Computed values

Q: What does r2SCAN+rVV10 give for RbCaBrCl2 (P4/mmm)?
A: The average volume per atom is 32.1 Å^3/atom.

Q: What does r²SCAN give for La2Cr2C2N (C2/m)?
A: The highest spin moment in any atom-centred sphere is 1.07 μ_B.

Q: What does r²SCAN give for scandium polonide (No. 194)?
A: The B$_0$ is 56 GPa.

Q: What does r²SCAN give for Nb$_2$NiB$_3$ (No. 69)?
A: The average volume per atom is 10.3 Å^3/atom.

Task: estimate the r2SCAN+rVV10 shifted to the HSE06 gap result for Ba2MgSnSe5 (Cmc21).
Answer: calculated E$_{onset}$ − E$_g$ 0.09 eV, photon energy hν at the 10 per micron onset of direct absorption 2.48 eV, direct optical absorption coefficient α at λ = 589 nm 5.2 per μm and limiting efficiency of a 0.5-micrometre-thick solar cell based on the direct absorption spectrum 21.6 %

Q: What does r²SCAN give for YMgAlS$_4$ (No. 74)?
A: The calculated minimum direct band gap is 1.64 eV.

Q: What does r²SCAN give for La$_3$Fe$_2$B$_2$N$_3$ (No. 139)?
A: The elastic stiffness constant C$_{11}$ is 214 GPa, the elastic stiffness constant C$_{12}$ is 156 GPa, the elastic stiffness constant C$_{13}$ is 71.2 GPa, the elastic stiffness constant C$_{33}$ is 235 GPa, the elastic stiffness constant C$_{44}$ is 71.0 GPa and the elastic stiffness constant C$_{66}$ is 117 GPa.

Task: estimate the r2SCAN+rVV10 result for C$_{24}$H$_{37}$AuCl$_4$O$_{10}$ (No. 2).
Answer: effective mass of electrons at an angle of 5° to the crystallographic a axis 0.41 mₑ and electron effective mass at 7° from the normal to the ac plane 1.4 mₑ

Q: What does r²SCAN give for the (110) surface of Ca4Rh3 (I-43d)?
A: The γ$_{surf}$ is 0.14 J/m².

Task: estimate the HSE06+SOC result for holes in SrCaMgP2 (Cmc21).
Answer: max. power factor/τ (T = 300 K) 4.5 ×10¹⁰ W/(m K² s), max. power factor/τ (T = 600 K) 15 ×10¹⁰ W/(m K² s) and max. power factor/τ (T = 900 K) 28 ×10¹⁰ W/(m K² s)

Task: estimate the r²SCAN result for YIrSb (No. 62).
Answer: yttrium electric field gradient (V$_{zz}$) 0.61 ×10²¹ V/m², antimony electric field gradient (V$_{zz}$) 7.40 ×10²¹ V/m², EFG asymmetry parameter η at the Sb site 0.32, magnitude of the Sb quadrupole coupling constant 97.2 MHz and maximum antimony nuclear quadrupole resonance (NQR) frequency 28.6 MHz

Task: estimate the SevenNet-l3i5 (machine-learned potential) result for Sr$_2$Au$_3$AlGa$_4$ (No. 115).
Answer: average volume per atom 21.8 Å^3/atom

Task: estimate the r²SCAN result for hafnium disulfide (No. 164) (element: S).
Answer: formation energy of a surface S vacancy 4.34 eV

Q: What does r2SCAN+rVV10 give for Sr$_3$O$_2$I$_2$ (No. 12)?
A: The mean Bader atomic volume of strontium is 19.5 Å3, the mean Bader atomic volume of oxygen is 19.1 Å3 and the mean Bader atomic volume of iodine is 49.2 Å3.

Q: What does r2SCAN+U give for Ba$_2$FeO$_4$ (No. 14)?
A: The B$_0$ is 66 GPa.

In experiments on InS (Pnnm), the density is 5.18 g/cm³.
Q: What does r²SCAN give for indium monosulfide (No. 58)?
A: The density is 4.91 g/cc, the energy relative to the most stable decomposition products is -37 meV atom⁻¹ and the cohesive energy per atom is 3.38 eV per atom.

Task: estimate the HSE result for ordered GeS$_{0.5}$Te$_{0.5}$ (No. 8) (+1% (100) biaxial strain).
Answer: average volume per atom 24.5 Å^3/atom

Task: estimate the r2SCAN+rVV10 result for NaGdTe$_4$ (No. 125).
Answer: average Na Bader charge 0.86 e, average Gd Bader charge 1.70 e and average Te Bader charge -0.64 e

Q: What does r²SCAN give for BaTiO3 (P63/mmc)?
A: The n-type DOS effective mass is 0.77 mₑ, the conduction-band effective DOS at 300 K is 1.7e+19 per cm³, the splitting between the lowest and second-lowest conduction bands is 0.37 eV, the hole effective mass is 2.0 mₑ, the valence-band density-of-states effective mass is 3.0 mₑ and the effective density of states in the valence band at 300 K is 1.3e+20 per cm³.

Q: What does r2SCAN+U+rVV10 give for CrVO$_2$(OH)$_2$ (No. 12)?
A: The ΔE$_f$ is -1.96 eV per atom.

Task: estimate the PET-MAD-S 1.6 (machine-learned potential) result for YNbCN (No. 187).
Answer: frequency of the lowest Γ-point optical mode (negative values denote imaginary frequencies) 110.6 cm^-1

Task: estimate the HSE result for Sn$_3$Ge$_2$SiN$_8$ (No. 160).
Answer: frequency of the lowest Γ-point optical mode (negative values denote imaginary frequencies) 97.31 cm^-1

Task: estimate the r²SCAN result for Y$_4$RuSb (No. 15).
Answer: Y 4d orbital occupancy per atom 2.0, centre of gravity of the occupied Y 4d states with respect to the Fermi energy -1.74 eV, Ru 4d orbital occupancy per atom 7.4, centre of gravity of the occupied Ru 4d states with respect to the Fermi energy -2.20 eV, Sb 5s orbital occupancy per atom 1.5 and centre of gravity of the occupied Sb 5s states with respect to the Fermi energy -9.83 eV

Task: estimate the PET-OMat-S (machine-learned potential) result for HfMo$_2$Si$_3$C$_6$ (No. 156) (remark: without LO-TO splitting).
Answer: maximum zone-center phonon frequency (no LO-TO splitting) 799 cm^-1

Task: estimate the AM05 result for YPt$_4$CuGa$_2$ (No. 123) (remark: doubtful: it includes the strain energy of another functional's geometry).
Answer: ΔE$_f$ -0.64 eV per atom

Task: estimate the r2SCAN+rVV10 shifted to the HSE06 gap result for LiBaYCl$_6$ (No. 163).
Answer: ordinary index n$_o$ at 589 nm (E ⊥ c) 1.72 and refractive index along the c axis at 589 nm 1.71

Task: estimate the HSE result for NaMg(CO$_3$)$_2$ (No. 148).
Answer: calculated band gap in one spin channel 7.95 eV

Q: What does r²SCAN give for Y$_2$PtGa$_3$ (No. 8)?
A: The average Y Bader charge is 1.68 e, the average Pt Bader charge is -1.82 e and the average Ga Bader charge is -0.51 e.

Q: What does GGA-PBEsol give for a (10$\bar{1}$0) thin film of PbSnS$_2$ (t$_{film}$ ≈ 8 Å, surface ∥ parent {211}_cubic, outermost Pb → Hg)?
A: The calculated minimum vertical band gap is 0.313 eV.

Q: What does r²SCAN give for NiPd7Cu4 (P-1)?
A: The magnetic moment on the nickel atom is 1.20 μ_B.

Task: estimate the r2SCAN+rVV10 result for SnTe$_2$Se$_6$ (No. 12) (evaluated at temperature T = 300 K).
Answer: single-grain lattice thermal conductivity κ$_l$ (a axis, 100 nm grain) 1.4 W/m·K, grain-interior phonon thermal conductivity parallel to b at 100 nm grain size 2.8 W/m·K and lattice contribution to the thermal conductivity along c within one grain of size 100 nm 1.2 W/m·K

Task: estimate the MACE-MPA-0 (machine-learned potential) result for Cu$_2$ScGaS$_4$ (No. 82).
Answer: frequency of the lowest Γ-point optical mode (negative values denote imaginary frequencies) 70.65 cm^-1